Simulation summary

We ran r²SCAN+rVV10 on orthorhombic C₅H₈FNO₂ [P2₁2₁2₁, orthorhombic] and found that its electrons per atom (filled shells, C 2p) is 2.6, its band centre from the valence band top (filled shells, C 2p) is -5.06 eV, its electrons per atom (filled shells, H 1s) is 0.6, its band centre from the valence band top (filled shells, H 1s) is -5.62 eV, its electrons per atom (filled shells, O 2p) is 4.7 and its band centre from the valence band top (filled shells, O 2p) is -2.37 eV.
We ran r²SCAN+rVV10 on monoclinic InKSiSe₂S [C2/m, monoclinic] and found that its electrons per atom (filled shells, Se 4p) is 4.7, its band centre from the valence band top (filled shells, Se 4p) is -2.67 eV, its electrons per atom (filled shells, S 3p) is 4.6 and its band centre from the valence band top (filled shells, S 3p) is -3.90 eV.
When orthorhombic Sb₂Te₂S [Pnma, orthorhombic] is calculated with r²SCAN+rVV10, the electrons per atom (filled shells, Sb 5s) is 1.9, the band centre from the valence band top (filled shells, Sb 5s) is -8.84 eV, the electrons per atom (filled shells, Sb 5p) is 2.7, the electrons per atom (filled shells, Te 5s) is 1.9, the band centre from the valence band top (filled shells, Te 5s) is -10.93 eV and the electrons per atom (filled shells, Te 5p) is 4.3.
We ran r²SCAN+rVV10 on hexagonal Th₇Te₁₂ [P6̄, hexagonal] and found that its electrons per atom (filled shells, Th 6d) is 2.6, its electrons per atom (filled shells, Th 5f) is 0.6, its band centre from the Fermi level (filled shells, Th 5f) is -2.51 eV, its electrons per atom (filled shells, Te 5s) is 1.7, its band centre from the Fermi level (filled shells, Te 5s) is -12.02 eV and its electrons per atom (filled shells, Te 5p) is 4.3.
When rhombohedral TaHTeSe [R3m, rhombohedral] is calculated with r²SCAN+rVV10, the electrons per atom (filled shells, Ta 5d) is 4.0, the electrons per atom (filled shells, H 1s) is 1.1, the band centre from the valence band top (filled shells, H 1s) is -6.01 eV, the electrons per atom (filled shells, Te 5s) is 1.8, the band centre from the valence band top (filled shells, Te 5s) is -10.81 eV and the electrons per atom (filled shells, Te 5p) is 4.1.
When monoclinic C₁₁H₁₆N₄O₅ [P2₁, monoclinic] is calculated with r²SCAN+rVV10, the electrons per atom (filled shells, C 2p) is 2.5, the band centre from the valence band top (filled shells, C 2p) is -5.58 eV, the electrons per atom (filled shells, H 1s) is 0.6, the band centre from the valence band top (filled shells, H 1s) is -6.42 eV, the electrons per atom (filled shells, O 2p) is 4.7 and the band centre from the valence band top (filled shells, O 2p) is -3.73 eV.
We ran r²SCAN+rVV10 on triclinic ordered Rb₀.₅Li₀.₅SbCl₄ [P1̄, triclinic] and found that its electrons per atom (filled shells, Rb 4p) is 6.0, its band centre from the valence band top (filled shells, Rb 4p) is -9.01 eV, its electrons per atom (filled shells, Sb 5s) is 1.9, its band centre from the valence band top (filled shells, Sb 5s) is -7.13 eV, its electrons per atom (filled shells, Sb 5p) is 2.0 and its electrons per atom (filled shells, Cl 3p) is 5.5.
When tetragonal Rh₄CaAs₂ [P4₂/mnm, tetragonal] is calculated with r2SCAN meta-GGA, the electrons per atom (filled shells, Rh 4d) is 8.3, the band centre from the Fermi level (filled shells, Rh 4d) is -2.71 eV, the electrons per atom (filled shells, As 4s) is 1.6, the band centre from the Fermi level (filled shells, As 4s) is -12.43 eV, the electrons per atom (filled shells, As 4p) is 3.6 and the band centre from the Fermi level (filled shells, As 4p) is -4.79 eV.
When rhombohedral Rh₃La₂As [R3̄m, rhombohedral] is calculated with r2SCAN meta-GGA, the electrons per atom (filled shells, La 5d) is 2.2, the band centre from the Fermi level (filled shells, La 5d) is -2.91 eV, the electrons per atom (filled shells, La 4f) is 0.3, the band centre from the Fermi level (filled shells, La 4f) is -2.08 eV, the electrons per atom (filled shells, Rh 4d) is 8.3 and the band centre from the Fermi level (filled shells, Rh 4d) is -2.62 eV.